Simulation summary

When Sr2Zn4AlGaGe2 in Amm2, No. 38 is calculated with hybrid DFT (HSE06), the unit cell volume is 412.5 Å³, the number of formula units Z is 2 and the volume per atom is 20.63 Å³.
When ZnGaAlS4 in I-4, No. 82 is calculated with DFT (r2SCAN), the volume of the conventional unit cell (Z = 2) is 292.9 Å³.
When YNbSi in P4/nmm, No. 129 is calculated with PET-OMat-S (machine-learned potential), the unit cell volume (Z = 2) is 125.2 Å³ and the volume per atom is 20.86 Å³.
We ran DFT-PBEsol on Ag2In2Zr2TeSe5 in Pm, No. 6 and found that its unit cell volume (12 atoms) is 299.2 Å³ and its volume per atom is 24.94 Å³.
When ordered PbTe0.75Se0.25 in Pm-3m, No. 221 is calculated with LAK, the unit cell volume (8 atoms) is 288.5 Å³.
We ran DFT (r2SCAN) on HfGa2Al in P4/mmm, No. 123 and found that its cell volume V is 66.84 Å³ and its number of formula units Z is 1.
When rock-salt HgTe in Fm-3m is calculated with hybrid DFT (HSE06), the unit cell volume (8 atoms) is 223.9 Å³.
When B1 cadmium monoxide is calculated with optB88-vdW, the cell volume is 106.0 Å³ and the number of atoms in the cell is 8.
We ran DFT (r2SCAN) on Ca2GaAl3O8 in Pm, No. 6 and found that its volume of the conventional unit cell (14 atoms) is 148.0 Å³.
When Cs2GaPaSe5 in C2/m, No. 12 is calculated with r²SCAN+rVV10, the unit cell volume is 1255 Å³ and the number of formula units Z is 4.
We ran SOGGA on CaCuBi in P63mc, No. 186 and found that its unit cell volume is 136.1 Å³, its number of formula units Z is 2 and its volume per atom is 22.69 Å³.
When Gd2CrNiSi4 in Pmmn, No. 59 is calculated with DFT (r2SCAN), the volume of the conventional unit cell is 274.1 Å³ and the number of atoms in the cell is 16.
When SrCaPtAs in P4/nmm is calculated with DFT-PBE, the cell volume V is 195.0 Å³ and the number of atoms in the cell is 8.
We ran DFT (r2SCAN) on CsTm2Cu3Se5 in Cmcm and found that its volume of the conventional unit cell (Z = 4) is 1022 Å³.
We ran MACE-MPA-0 (machine-learned potential) on Zn2PtO4 in Cmmm, No. 65 and found that its volume of the unit cell is 167.0 Å³ and its number of atoms in the cell is 14.
When Cs2Ga2BiAsO in Cm, No. 8 is calculated with DFT-PBEsol, the cell volume V is 401.6 Å³, the number of formula units Z is 2 and the volume per atom is 28.69 Å³.
We ran r²SCAN+D3(BJ) on ZrAuCl6 in P-1, No. 2 and found that its conventional cell volume is 201.0 Å³, its number of atoms in the cell is 8 and its volume per atom is 25.13 Å³.
When Ti2SiC in P63/mmc is calculated with PET-OMAD-S (machine-learned potential), the volume of the conventional unit cell (8 atoms) is 100.6 Å³.
We ran DFT-PBE on Sc2In3AlN6 in Fmmm, No. 69 and found that its unit cell volume is 1142 Å³ and its number of atoms in the cell is 96.
When HfPdIn in P-62m, No. 189 is calculated with DFT (r2SCAN), the unit cell volume is 171.5 Å³ and the number of formula units Z is 3.
We ran DFT (LDA) on Ca4Ni in Pm-3m, No. 221 and found that its volume of the unit cell is 156.2 Å³ and its number of formula units Z is 1.
We ran DFT (r2SCAN) on Co2AlSiGe in Cm, No. 8 and found that its unit cell volume (10 atoms) is 125.8 Å³.
When SiSSe in Cmmm, No. 65 is calculated with PET-MAD-S 1.6+D3(BJ) (machine-learned potential), the volume of the conventional unit cell (Z = 4) is 294.7 Å³.
When Cu4Al5Si4O18 in Pm is calculated with r²SCAN+U+rVV10, the volume of the unit cell is 661.5 Å³ and the number of formula units Z is 2.
When HgGa2Se2 in P-3m1, No. 164 is calculated with HSE06+D3, the unit-cell volume is 124.7 Å³ and the number of formula units Z is 1.
We ran rVV10 on 1T-chromium disulfide and found that its volume of the unit cell is 53.07 Å³ and its number of formula units Z is 1.
We ran hybrid DFT (HSE06) on Rb3RhF6 in P-3m1, No. 164 and found that its unit cell volume is 232.6 Å³ and its number of formula units Z is 1.
When WMo2 in Fmmm, No. 69 is calculated with DFT-PBEsol, the unit cell volume (Z = 4) is 185.8 Å³.
When EuReNO2 in I4/mcm, No. 140 is calculated with PBE+U, the unit cell volume is 251.0 Å³ and the number of formula units Z is 4.
When LiEuO2 in Pnma, No. 62 is calculated with DFT (r2SCAN), the volume of the conventional unit cell is 210.1 Å³ and the number of atoms in the cell is 16.
When full-Heusler Cu2MnSn is calculated with r²SCAN+rVV10, the volume of the unit cell (16 atoms) is 235.0 Å³.
We ran DFT (r2SCAN) on PaSi3 in Pm-3m and found that its unit-cell volume (Z = 1) is 69.04 Å³.